Calculated properties

| Compound | Symmetry | Theory | Sommerfeld coefficient γ [mJ/(mol K²)] |
|---|---|---|---|
| TaNbC2 | #187 | PBEsol+DMFT | 4.716 |
| MgNi2In | #194 | PBEsol+DMFT | 9.604 |